First-principles data

r2SCAN+rVV10 predicts that LaScSb (P4/nmm) has a reflectivity at 450 nm of 37 %, a reflectivity at 550 nm of 33 %, a reflectivity at 633 nm of 39 % and a reflectivity at 650 nm of 40 %.

DFT-r2SCAN gives BaPtGa intermetallic (P213) a reflectivity at 450 nm of 40 %, a reflectivity at 550 nm of 47 %, a reflectivity at 633 nm of 38 % and a reflectivity at 650 nm of 37 %.

DFT-r2SCAN predicts that VCo7 intermetallic (P-6m2) has a reflectivity at 450 nm of 70 %, a reflectivity at 550 nm of 66 %, a reflectivity at 633 nm of 66 % and a reflectivity at 650 nm of 66 %.

DFT-r2SCAN gives Nb2Pd4Pt (C2/m) a reflectivity at 450 nm of 59 %, a reflectivity at 550 nm of 55 %, a reflectivity at 633 nm of 54 % and a reflectivity at 650 nm of 55 %.

r2SCAN+rVV10 predicts that La3Pd3Bi4 intermetallic (I-43d) has a reflectivity at 450 nm of 45 %, a reflectivity at 550 nm of 44 %, a reflectivity at 633 nm of 43 % and a reflectivity at 650 nm of 43 %.

DFT-r2SCAN predicts that cobalt gallium germanide (Co3Ga2Ge) (Cmmm) has a reflectivity at 450 nm of 47 %, a reflectivity at 550 nm of 45 %, a reflectivity at 633 nm of 44 % and a reflectivity at 650 nm of 44 %.

DFT-r2SCAN gives Ti4CSb2 (Pbam) a reflectivity at 450 nm of 41 %, a reflectivity at 550 nm of 47 %, a reflectivity at 633 nm of 48 % and a reflectivity at 650 nm of 48 %.

DFT-r2SCAN gives HfRhPtIn intermetallic (I-4m2) a reflectivity at 450 nm of 47 %, a reflectivity at 550 nm of 56 %, a reflectivity at 633 nm of 53 % and a reflectivity at 650 nm of 53 %.

DFT-r2SCAN predicts that ThCr2Si2-type HoIr2Si2 has a reflectivity at 450 nm of 44 %, a reflectivity at 550 nm of 46 %, a reflectivity at 633 nm of 52 % and a reflectivity at 650 nm of 52 %.

DFT-r2SCAN gives NiRhGa2 intermetallic (P4/mmm) a reflectivity at 450 nm of 52 %, a reflectivity at 550 nm of 48 %, a reflectivity at 633 nm of 49 % and a reflectivity at 650 nm of 49 %.

DFT-r2SCAN predicts that La2MgIr4P3 (P-4m2) has a reflectivity at 450 nm of 47 %, a reflectivity at 550 nm of 46 %, a reflectivity at 633 nm of 44 % and a reflectivity at 650 nm of 44 %.

DFT-r2SCAN predicts that NiRh6Pt intermetallic (P4/mmm) has a reflectivity at 450 nm of 74 %, a reflectivity at 550 nm of 79 %, a reflectivity at 633 nm of 80 % and a reflectivity at 650 nm of 80 %.

DFT-r2SCAN predicts that Zr3Au4 (I4/mmm) has a reflectivity at 450 nm of 52 %, a reflectivity at 550 nm of 54 %, a reflectivity at 633 nm of 50 % and a reflectivity at 650 nm of 50 %.

DFT-r2SCAN predicts that Y2NiCu3 intermetallic (Pmm2) has a reflectivity at 450 nm of 56 %, a reflectivity at 550 nm of 56 %, a reflectivity at 633 nm of 61 % and a reflectivity at 650 nm of 63 %.

DFT-r2SCAN predicts that calcium copper aluminum germanide (Ca2CuAl4Ge2) (I4/mmm) has a reflectivity at 450 nm of 57 %, a reflectivity at 550 nm of 49 %, a reflectivity at 633 nm of 48 % and a reflectivity at 650 nm of 47 %.

DFT-r2SCAN gives LaPdAg4 intermetallic (F-43m) a reflectivity at 450 nm of 56 %, a reflectivity at 550 nm of 51 %, a reflectivity at 633 nm of 55 % and a reflectivity at 650 nm of 59 %.

DFT-r2SCAN predicts that La2Mg2Co intermetallic (P4/mmm) has a reflectivity at 450 nm of 45 %, a reflectivity at 550 nm of 52 %, a reflectivity at 633 nm of 60 % and a reflectivity at 650 nm of 62 %.

DFT-r2SCAN gives Sr2Pt4As2P (I-4m2) a reflectivity at 450 nm of 40 %, a reflectivity at 550 nm of 40 %, a reflectivity at 633 nm of 48 % and a reflectivity at 650 nm of 49 %.

DFT-r2SCAN predicts that Ca8AgSn2 (C2/m) has a reflectivity at 450 nm of 48 %, a reflectivity at 550 nm of 47 %, a reflectivity at 633 nm of 50 % and a reflectivity at 650 nm of 49 %.

DFT-r2SCAN predicts that Ba2Pd6CuSi (C2/m) has a reflectivity at 450 nm of 54 %, a reflectivity at 550 nm of 50 %, a reflectivity at 633 nm of 52 % and a reflectivity at 650 nm of 52 %.

r2SCAN+rVV10 predicts that Ba10As4O3 (I4/mmm) has a reflectivity at 450 nm of 32 %, a reflectivity at 550 nm of 28 %, a reflectivity at 633 nm of 22 % and a reflectivity at 650 nm of 21 %.

DFT-r2SCAN predicts that YRh2Ga5 intermetallic (Immm) has a reflectivity at 450 nm of 54 %, a reflectivity at 550 nm of 54 %, a reflectivity at 633 nm of 55 % and a reflectivity at 650 nm of 56 %.

DFT-r2SCAN predicts that Mg2AgIn intermetallic (P4/mmm) has a reflectivity at 450 nm of 79 %, a reflectivity at 550 nm of 85 %, a reflectivity at 633 nm of 81 % and a reflectivity at 650 nm of 82 %.

DFT-r2SCAN predicts that Pd5CuAu6 intermetallic (Immm) has a reflectivity at 450 nm of 52 %, a reflectivity at 550 nm of 56 %, a reflectivity at 633 nm of 61 % and a reflectivity at 650 nm of 61 %.

DFT-r2SCAN predicts that MgWRh2 (P4/mmm) has a reflectivity at 450 nm of 57 %, a reflectivity at 550 nm of 58 %, a reflectivity at 633 nm of 59 % and a reflectivity at 650 nm of 59 %.

DFT-r2SCAN predicts that Ba2ZnIn3 intermetallic (Cm) has a reflectivity at 450 nm of 58 %, a reflectivity at 550 nm of 56 %, a reflectivity at 633 nm of 55 % and a reflectivity at 650 nm of 55 %.

DFT-r2SCAN gives Sc3PdAl2 (P4/mmm) a reflectivity at 450 nm of 49 %, a reflectivity at 550 nm of 57 %, a reflectivity at 633 nm of 58 % and a reflectivity at 650 nm of 58 %.

DFT-r2SCAN predicts that Zr2Fe2Al intermetallic (Cmmm) has a reflectivity at 450 nm of 53 %, a reflectivity at 550 nm of 60 %, a reflectivity at 633 nm of 58 % and a reflectivity at 650 nm of 58 %.

DFT-r2SCAN predicts that Mg3Au4Al2 (C2/m) has a reflectivity at 450 nm of 74 %, a reflectivity at 550 nm of 70 %, a reflectivity at 633 nm of 69 % and a reflectivity at 650 nm of 69 %.

DFT-r2SCAN predicts that Ba2PdZn3 intermetallic (Fmmm) has a reflectivity at 450 nm of 50 %, a reflectivity at 550 nm of 63 %, a reflectivity at 633 nm of 67 % and a reflectivity at 650 nm of 67 %.

DFT-r2SCAN gives Pt2ZnAl2 intermetallic (P-3m1) a reflectivity at 450 nm of 52 %, a reflectivity at 550 nm of 48 %, a reflectivity at 633 nm of 46 % and a reflectivity at 650 nm of 50 %.

DFT-r2SCAN gives Sr2AlSn2 intermetallic (Ibam) a reflectivity at 450 nm of 49 %, a reflectivity at 550 nm of 39 %, a reflectivity at 633 nm of 36 % and a reflectivity at 650 nm of 37 %.